First-principles data

Q: What does r²SCAN with HSE06 band edges give for Mg-site Al in Mg₂GeSiN₄ [Pmn2₁] (at the defect's most favorable μ limit)?
A: The charge-state +1 formation energy (EF at the VB maximum) is -1.43 eV and the charge-state -1 formation energy (EF at the VB maximum) is 5.78 eV.

Task: estimate the r²SCAN+rVV10 with HSE06 band edges result for Tb vacancy in Tb7RhI12 [R-3] (site 3a at 0 0 0, in the growth that favours it most) (remark: further charges may be stable).
Answer: charge-state -1 formation energy (EF at the VB maximum) 0.38 eV

Q: What does r²SCAN with HSE06 band edges give for O-site F in magnesite (magnesium carbonate) [R3̄c] (at the defect's most favorable μ limit)?
A: The charge-state +1 formation energy (EF at the VB maximum) is -1.06 eV, the charge-state 0 formation energy (EF at the VB maximum) is 2.94 eV and the charge-state -1 formation energy (EF at the VB maximum) is 8.11 eV.

Task: estimate the r²SCAN with HSE06 band edges result for Sn-site Sb in Heusler Ru₂TiSn [Fm3̄m] (at the defect's most favorable μ limit) (remark: further charges may be stable).
Answer: charge-state +1 formation energy (EF at the VB maximum) -0.05 eV and charge-state 0 formation energy (EF at the VB maximum) 0.61 eV

Task: estimate the r²SCAN with HSE06 band edges result for a Hg-site vacancy in HgBeSe₂ [I4̄2d] (at the defect's most favorable μ limit).
Answer: charge-state +2 formation energy (EF at the VB maximum) 0.97 eV, charge-state +1 formation energy (EF at the VB maximum) 2.08 eV, charge-state 0 formation energy (EF at the VB maximum) 1.71 eV, charge-state -1 formation energy (EF at the VB maximum) 2.12 eV and charge-state -2 formation energy (EF at the VB maximum) 2.71 eV

Q: What does r²SCAN with HSE06 band edges give for an O interstitial in CaTi₂O₅ [Pbam] (at the defect's most favorable μ limit) (remark: further charges may be stable)?
A: The charge-state +3 formation energy (EF at the VB maximum) is -0.48 eV, the charge-state +2 formation energy (EF at the VB maximum) is 0.23 eV, the charge-state +1 formation energy (EF at the VB maximum) is 1.22 eV, the charge-state 0 formation energy (EF at the VB maximum) is 2.18 eV, the charge-state -1 formation energy (EF at the VB maximum) is 4.75 eV and the charge-state -2 formation energy (EF at the VB maximum) is 6.88 eV.

Q: What does r²SCAN with HSE06 band edges give for an interstitial Cr atom in zinc-blende Ge₀.₅Si₀.₅ (at the defect's most favorable μ limit)?
A: The charge-state +2 formation energy (EF at the VB maximum) is 2.56 eV, the charge-state +1 formation energy (EF at the VB maximum) is 2.25 eV, the charge-state 0 formation energy (EF at the VB maximum) is 3.25 eV, the charge-state -1 formation energy (EF at the VB maximum) is 4.47 eV and the charge-state -2 formation energy (EF at the VB maximum) is 6.34 eV.

Task: estimate the r²SCAN with HSE06 band edges result for P-site C in SrCa₄P₈ [C2/m] (4i site, fractional coordinates 0.45, 0, 0.34, growth regime where this defect forms most readily).
Answer: charge-state +3 formation energy (EF at the VB maximum) 2.39 eV, charge-state +2 formation energy (EF at the VB maximum) 2.48 eV, charge-state +1 formation energy (EF at the VB maximum) 2.63 eV, charge-state 0 formation energy (EF at the VB maximum) 3.23 eV and charge-state -1 formation energy (EF at the VB maximum) 3.94 eV

Q: What does r²SCAN with HSE06 band edges give for a Sc-site vacancy in Ba₃Sc₄O₉ [R3̄m] (Wyckoff position 6c at (0, 0, 0.28), growth conditions giving the defect its lowest formation energy) (remark: further charges may be stable)?
A: The charge-state +3 formation energy (EF at the VB maximum) is 2.81 eV, the charge-state +2 formation energy (EF at the VB maximum) is 2.95 eV, the charge-state +1 formation energy (EF at the VB maximum) is 3.54 eV, the charge-state 0 formation energy (EF at the VB maximum) is 4.96 eV, the charge-state -1 formation energy (EF at the VB maximum) is 6.25 eV and the charge-state -2 formation energy (EF at the VB maximum) is 7.31 eV.

Task: estimate the r²SCAN with HSE06 band edges result for P-site Ge in PtSi₃P₂ [P1] (1a site, fractional coordinates 0.44, 0.68, 0.33, growth limit where the defect forms most readily).
Answer: charge-state 0 formation energy (EF at the VB maximum) 1.00 eV and charge-state -1 formation energy (EF at the VB maximum) 1.01 eV

Q: What does r²SCAN with HSE06 band edges give for Ga-site Mg in ordered Ga₀.₂₅Al₀.₇₅N [Pmn2₁] (at the defect's most favorable μ limit) (remark: further charges may be stable)?
A: The charge-state 0 formation energy (EF at the VB maximum) is 2.04 eV and the charge-state -1 formation energy (EF at the VB maximum) is 2.96 eV.

Task: estimate the r²SCAN+rVV10 with HSE06 band edges result for a S-site vacancy in ordered Mg₀.₂Cd₀.₈S [I4̄] (Wyckoff position 2c at (0, 0.5, 0.25), growth conditions giving the defect its lowest formation energy).
Answer: charge-state +2 formation energy (EF at the VB maximum) -1.15 eV, charge-state +1 formation energy (EF at the VB maximum) 0.56 eV, charge-state 0 formation energy (EF at the VB maximum) 1.35 eV, charge-state -1 formation energy (EF at the VB maximum) 4.09 eV and charge-state -2 formation energy (EF at the VB maximum) 7.07 eV

Task: estimate the r²SCAN+rVV10 with HSE06 band edges result for Ga-site Si in Ag₂GaAlTe₄ [I4̄] (at the defect's most favorable μ limit) (remark: further charges may be stable).
Answer: charge-state +1 formation energy (EF at the VB maximum) -0.07 eV, charge-state 0 formation energy (EF at the VB maximum) 1.20 eV and charge-state -1 formation energy (EF at the VB maximum) 2.37 eV

Task: estimate the r²SCAN with HSE06 band edges result for a Ti interstitial in Ti₃O₃N₂ [Cm] (equilibrated with the crystal's decomposition phases).
Answer: charge-state +3 formation energy (EF at the VB maximum) -4.66 eV

Q: What does r²SCAN with HSE06 band edges give for O-site C in RbZn₂(HPO₄)(PO₄) [P1̄] (2i site, fractional coordinates 0.43, 0.7, 0.55, growth regime where this defect forms most readily)?
A: The charge-state +1 formation energy (EF at the VB maximum) is 2.04 eV, the charge-state 0 formation energy (EF at the VB maximum) is 5.26 eV, the charge-state -1 formation energy (EF at the VB maximum) is 9.03 eV and the charge-state -2 formation energy (EF at the VB maximum) is 13.79 eV.

Q: What does r²SCAN with HSE06 band edges give for a Cd-site vacancy in BiCdS₂Br [C2/m] (2a site, fractional coordinates 0, 0, 0, growth limit where the defect forms most readily) (remark: further charges may be stable)?
A: The charge-state +4 formation energy (EF at the VB maximum) is -1.15 eV, the charge-state +2 formation energy (EF at the VB maximum) is -0.13 eV, the charge-state 0 formation energy (EF at the VB maximum) is 1.76 eV and the charge-state -2 formation energy (EF at the VB maximum) is 3.59 eV.

Task: estimate the r²SCAN with HSE06 band edges result for Li on Be's site in HgBeS2 [Pna21] (in the growth that favours it most) (remark: further charges may be stable).
Answer: charge-state +1 formation energy (EF at the VB maximum) 0.61 eV and charge-state -1 formation energy (EF at the VB maximum) 1.52 eV

Task: estimate the r²SCAN with HSE06 band edges result for O-site F in delafossite LaCuO₂ (at the defect's most favorable μ limit).
Answer: charge-state +1 formation energy (EF at the VB maximum) -0.05 eV, charge-state 0 formation energy (EF at the VB maximum) 2.71 eV and charge-state -1 formation energy (EF at the VB maximum) 5.47 eV

Q: What does r²SCAN+rVV10 with HSE06 band edges give for a Cd interstitial in CdBeTe₂ [I4̄2d] (at the defect's most favorable μ limit)?
A: The charge-state +2 formation energy (EF at the VB maximum) is 0.47 eV, the charge-state +1 formation energy (EF at the VB maximum) is 1.50 eV, the charge-state 0 formation energy (EF at the VB maximum) is 3.07 eV, the charge-state -1 formation energy (EF at the VB maximum) is 5.59 eV and the charge-state -2 formation energy (EF at the VB maximum) is 7.83 eV.

Q: What does r²SCAN with HSE06 band edges give for a Mg-site vacancy in MgCdSi₂P₄ [I4̄] (at the defect's most favorable μ limit)?
A: The charge-state -1 formation energy (EF at the VB maximum) is 3.32 eV and the charge-state -2 formation energy (EF at the VB maximum) is 4.24 eV.

Task: estimate the r²SCAN with HSE06 band edges result for N-site O in strontium thiocyanate [C2/c] (equilibrated with the crystal's decomposition phases).
Answer: charge-state +1 formation energy (EF at the VB maximum) -0.68 eV, charge-state 0 formation energy (EF at the VB maximum) 1.76 eV and charge-state -1 formation energy (EF at the VB maximum) 5.10 eV

Q: What does r²SCAN+rVV10 with HSE06 band edges give for Mg-site Li in Ba₂MgBi₂ [Cmc2₁] (at the defect's most favorable μ limit)?
A: The charge-state 0 formation energy (EF at the VB maximum) is 0.70 eV and the charge-state -1 formation energy (EF at the VB maximum) is 0.72 eV.

Q: What does r²SCAN with HSE06 band edges give for an In antisite on the Ga site in Ba₂InGaO₅ [Imma] (at the defect's most favorable μ limit)?
A: The charge-state +1 formation energy (EF at the VB maximum) is 0.47 eV, the charge-state 0 formation energy (EF at the VB maximum) is 0.51 eV, the charge-state -1 formation energy (EF at the VB maximum) is 3.48 eV and the charge-state -2 formation energy (EF at the VB maximum) is 6.54 eV.

Q: What does r²SCAN+rVV10 with HSE06 band edges give for P on As's site in CdSnAsP [I212121] (in the growth that favours it most)?
A: The charge-state 0 formation energy (EF at the VB maximum) is 0.01 eV.

Q: What does r²SCAN with HSE06 band edges give for a B interstitial in CaB₂C₂ [I4/mcm] (at the defect's most favorable μ limit) (remark: further charges may be stable)?
A: The charge-state +3 formation energy (EF at the VB maximum) is 1.05 eV and the charge-state +1 formation energy (EF at the VB maximum) is 2.40 eV.

Q: What does r²SCAN with HSE06 band edges give for N-site S in orthorhombic zirconium(IV) nitride (Wyckoff position 4c at (0.36, 0.25, 0.48), chemical potentials set by the host's decomposition phases) (remark: further charges may be stable)?
A: The charge-state +1 formation energy (EF at the VB maximum) is 0.44 eV and the charge-state 0 formation energy (EF at the VB maximum) is 2.41 eV.

Task: estimate the r²SCAN+rVV10 with HSE06 band edges result for an Al interstitial in K₃AlAs₂ [P1̄] (at the defect's most favorable μ limit).
Answer: charge-state +2 formation energy (EF at the VB maximum) 0.93 eV and charge-state +1 formation energy (EF at the VB maximum) 0.83 eV

Task: estimate the r²SCAN with HSE06 band edges result for Se-site N in magnesium scandium selenide spinel (at the defect's most favorable μ limit).
Answer: charge-state +1 formation energy (EF at the VB maximum) 2.69 eV, charge-state 0 formation energy (EF at the VB maximum) 2.58 eV and charge-state -1 formation energy (EF at the VB maximum) 2.64 eV

Task: estimate the r²SCAN+rVV10 with HSE06 band edges result for As-site Si in K₂GeAs₂ [Ibam] (at the defect's most favorable μ limit) (remark: further charges may be stable).
Answer: charge-state +1 formation energy (EF at the VB maximum) 1.81 eV, charge-state 0 formation energy (EF at the VB maximum) 1.40 eV and charge-state -1 formation energy (EF at the VB maximum) 2.35 eV

Task: estimate the r²SCAN+rVV10 with HSE06 band edges result for a Cd-site vacancy in ordered Mg₀.₅Cd₀.₅Te [Pmn2₁] (at the defect's most favorable μ limit).
Answer: charge-state +2 formation energy (EF at the VB maximum) 1.50 eV, charge-state 0 formation energy (EF at the VB maximum) 2.29 eV, charge-state -1 formation energy (EF at the VB maximum) 2.48 eV and charge-state -2 formation energy (EF at the VB maximum) 3.61 eV

Q: What does r²SCAN+rVV10 with HSE06 band edges give for a S-site vacancy in molybdenum sulfide selenide [P3̄m1] (at the defect's most favorable μ limit)?
A: The charge-state 0 formation energy (EF at the VB maximum) is 1.87 eV and the charge-state -1 formation energy (EF at the VB maximum) is 2.82 eV.

Q: What does r²SCAN+rVV10 with HSE06 band edges give for an interstitial H atom in GeAsSe [Pnna] (at the defect's most favorable μ limit)?
A: The charge-state +1 formation energy (EF at the VB maximum) is 0.24 eV, the charge-state 0 formation energy (EF at the VB maximum) is 2.04 eV and the charge-state -1 formation energy (EF at the VB maximum) is 3.44 eV.